formula	space group	method	states at the Fermi level [per eV per atom]
As3 La8 S1 Te4	R-3m, rhombohedral	r2SCAN+rVV10	0.40
Nb3 Si4 Y2	P4_12_12, tetragonal	r²SCAN	0.37
Ni3RhGe4	Pm	r²SCAN	0.27
Al1 Au4 Ba1 Ga2	R-3m, rhombohedral	r²SCAN	0.28
CaLaIrPd	F-43m	r²SCAN	0.21
Ag1 Al1 Ga1 Mg2	P2_1/m, monoclinic	r²SCAN	0.25
Ag1 Ru1 Y2	P4/mmm, tetragonal	r²SCAN	0.51
Ga1 Pt2 Si1 Y1	P4/nmm, tetragonal	r²SCAN	0.47
Ag1 Ga2 Zn1	Pmna, orthorhombic	r²SCAN	0.30
Sc6SbAs2Se3	C2/m	r²SCAN	0.41
Hf6 Rh1 Se2	P-62m, hexagonal	r²SCAN	0.49
Ba1 Ga2 Pt5	Immm, orthorhombic	r²SCAN	0.30